Simulation summary

Ba2YInS5(010) slab in #36, outermost layer S, subsurface InS by r2SCAN+rVV10 => calculated surface bandgap Eg 1.46 eV
Ag2VO2(AsO4) in #2, (001)-oriented surface, outermost layer half a layer of O, subsurface Ag by r2SCAN => calculated surface bandgap Eg 1.41 eV
Ag2MgSiTe4(101) slab in #121, outermost layer half a layer of Mg, subsurface Te by r2SCAN+rVV10 => calculated surface bandgap Eg 0.77 eV
wurtzite AlSb(10-10) slab, outermost layer AlSb, subsurface AlSb by r2SCAN+rVV10 => calculated surface bandgap Eg 1.18 eV
TiTaO4(100) slab in #109, outermost layer O, subsurface TiTaO2 by r2SCAN+U => calculated surface bandgap Eg 0.72 eV
CuP10(011) slab in #2, outermost layer P, subsurface 3 P by r2SCAN+rVV10 => calculated surface bandgap Eg 1.14 eV